DFT results

Hf2Pd5Pt (Pbam) / r²SCAN / unit cell volume: 253.1 Å³ / number of formula units Z: 2 / volume per atom: 15.82 Å³
Ti2NiLi5 (I4/mmm, tetragonal) / MACE-MPA-0 (machine-learned potential) / unit cell volume (Z = 2): 249.8 Å³
ordered InTe0.5S0.5 (R-3m, rhombohedral) / PET-OMAD-S (machine-learned potential) / unit cell volume (hexagonal axes): 304.7 Å³ / number of atoms in the cell: 12
RbCu2VS4 (Ama2) / PBE / unit cell volume (32 atoms): 765.8 Å³ / volume per atom: 23.93 Å³
SiGe (Imm2) / PBEsol / unit cell volume (12 atoms): 257.3 Å³
YMgAsO (P4/nmm) / PBEsol / unit cell volume: 143.6 Å³ / number of formula units Z: 2
Sm2TiO5 (Pnma) / r²SCAN / unit cell volume: 456.0 Å³ / number of formula units Z: 4
Sc2GaS (C2/m, monoclinic) / HSE06 / unit cell volume: 152.8 Å³ / number of formula units Z: 2 / volume per atom: 19.10 Å³
ordered BiBr2I0.5Cl0.5 (Cm, monoclinic) / LDA / unit cell volume (16 atoms): 540.4 Å³
hexagonal MnPtGa / PBE+D3 / unit cell volume: 87.06 Å³ / number of formula units Z: 2 / volume per atom: 14.51 Å³
Fe3N (P6322, hexagonal) / PBEsol / unit cell volume: 76.86 Å³ / number of formula units Z: 2 / volume per atom: 9.608 Å³
MoIr (Pm-3m, cubic) / PET-OMAD-S (machine-learned potential) / unit cell volume (Z = 1): 30.02 Å³